First-principles data

r²SCAN run on BaMoO3(SeO3) (P21/c) finished: quadrupole coupling size (Mo) = 3.63 MHz, highest NQR line (Mo) = 1.05 MHz, field gradient Vzz (Se) = -35.4 ×10²¹ V/m², field gradient's asymmetry (Se) = 0.01
r²SCAN run on TlTaWO6 (Ima2, no. 46), for T = 300 K finished: lattice thermal conductivity within one 100 nm grain (a) = 1.7 W/(m K), lattice thermal conductivity within one 100 nm grain (b) = 1.4 W/(m K), lattice thermal conductivity within one 100 nm grain (c) = 1.4 W/(m K)
HSE06 run on RbKHgSb (P-3m1, no. 164) finished: computed band gap = 0.0 eV
r²SCAN+rVV10 run on Bi2Zn2Mn3In4Te8 (Pmm2) finished: gain of a spin spiral over the lowest collinear order = 3.4 meV per magnetic atom, twist of the spin spiral = 214 ° per nm, period of the spin spiral = 17 Å, angle from collinear of the spiral's nearest spins that turn = 84 °
r²SCAN+rVV10 run on Ge27Si42Te5Se26 glass (remark: a learned potential made the glass; this method failed its lab check; its conductivities tend to be low) finished: Allen-Feldman thermal conductivity at 300 K = 0.247 W/(m K), thermal diffusivity at 300 K = 0.166 mm²/s
r²SCAN run on Pd2Pt8Zn (C2/m, no. 12) finished: quadrupole coupling size (Zn) = 3.23 MHz, highest NQR line (Zn) = 0.970 MHz
r²SCAN run on BaSm2Ti3O10 (Cmcm) finished: elastic constant (C11) = 297 GPa, elastic constant (C12) = 112 GPa, elastic constant (C13) = 97.6 GPa, elastic constant (C22) = 170 GPa, elastic constant (C23) = 94.1 GPa, elastic constant (C33) = 307 GPa
HSE06 with spin–orbit coupling run on cubic perovskite strontium zirconate, holes finished: Seebeck coefficient at 300 K (doping 1e+18 per cm³) = 723 μV/K, Seebeck coefficient at 300 K (doping 1e+19 per cm³) = 525 μV/K, Seebeck coefficient at 300 K (doping 1e+20 per cm³) = 329 μV/K, Seebeck coefficient at 300 K (doping 1e+21 per cm³) = 148 μV/K